compound	symmetry	case	theory	remark	result
ZrS$_2$I$_2$	C2/m	-	r2SCAN+rVV10	-	energy above the convex hull 12 meV/atom; atomisation energy per atom 4.12 eV per atom; density ρ 4.31 g/cm3; heat of formation with spin-orbit effects included -1.100 eV per atom
AlV3O6	R3	-	HSE06	not the ground state	mean atomic volume 9.7 Å³ per atom
manganese(III) arsenate	P2$_1$/c	-	r2SCAN	without scattering by spins	lattice contribution to the thermal conductivity along a at 300 K (Boltzmann transport, r2SCAN functional) 4.23 W/(m K); κ$_L$ along b at 300 K (r2SCAN, phonon BTE) 4.00 W/(m K); r2SCAN BTE lattice thermal conductivity along c at 300 K 4.51 W/(m K); direction-averaged phonon thermal conductivity of the isotopically pure crystal at 300 K from the Boltzmann transport equation with r2SCAN 3.81 W/(m K); r2SCAN-BTE phonon thermal conductivity at 300 K, maximised over all directions 4.95 W/(m K)
SnZn$_2$Au$_2$	I4/mmm	-	r2SCAN	-	volume-normalized absorption cross section of a small nanosphere in water (400–700 nm) 11 μm²/μm³; volume-normalized absorption cross section of a small nanosphere in water (700–1350 nm) 2.2 μm²/μm³
GaPt$_{12}$Y$_3$	P4/mmm	-	r2SCAN	-	Y 4d partial density of states at the Fermi level per eV per Y atom 0.19; Pt 5d partial density of states at the Fermi level per eV per Pt atom 0.75; Ga 4s partial density of states at the Fermi level per eV per Ga atom 0.015; Ga 4p partial density of states at the Fermi level per eV per Ga atom 0.13
normal spinel magnesium orthotitanate	-	native magnesium interstitial	r2SCAN with HSE06 band edges	further charges may be stable	FWHM at 300 K of the luminescence from hole capture by a centre of charge +1 0.69 eV
C$_{22}$H$_{34}$I$_6$N$_2$Pd$_2$	P$\bar{1}$	-	r2SCAN+rVV10	-	calculated minimum direct band gap 1.49 eV; calculated fundamental gap including spin–orbit effects 1.33 eV
HgCeCsTe$_3$	Cmcm	-	r2SCAN+rVV10	-	calculated bandgap 0.84 eV
CaSrBa$_2$Se$_4$	P2/m	mobile electrons	r2SCAN + spin-orbit coupling	-	S (900 K, doping 1e+18 cm⁻³) -640 μV K⁻¹; S (900 K, doping 1e+19 cm⁻³) -443 μV K⁻¹; S (900 K, doping 1e+20 cm⁻³) -250 μV K⁻¹; S (900 K, doping 1e+21 cm⁻³) -92 μV K⁻¹
TaTi$_2$Si$_6$	C222	-	r2SCAN	-	incompressibility 167 GPa
L12 InPt$_3$	-	-	HSE06	without LO-TO splitting	highest optical phonon frequency at Γ 185 cm^-1
YTiRh2	P4/mmm	-	r2SCAN	-	wavelength of the dip in R(λ) 620 nm; reflectivity at the dip 47 %